[DD-RSH-CAM] Al4P3As (space group P-4m2), +2% biaxial strain in the (001) plane, other dimensions held: calculated E_gap = 2.22 eV
[r2SCAN+rVV10 with HSE06 band edges] KF(100) [Fm-3m]/SrTiN2(001) [P4/nmm] interface: valence band lineup (film measured from the substrate) = -5.59 eV, conduction band lineup (film measured from the substrate) = 0.895 eV
[r²SCAN] NiAs-type TiSe (space group P63/mmc): plasma frequency ω_p = 2.05 eV, v_F,rms = 2.36 ×10⁵ m/s, bulk resistivity × electron mean free path = 30.9 ×10⁻¹⁶ Ω m², minimum plasma energy ħω_p = 2.04 eV, max. plasma freq. = 2.08 eV, ρλ product along the best axis = 29.8 ×10⁻¹⁶ Ω m²
[r²SCAN] CeGdPt6 (space group P4/mmm): average net Bader charge per Ce atom = 1.63 e, average net Bader charge per Gd atom = 1.66 e, average net Bader charge per Pt atom = -0.55 e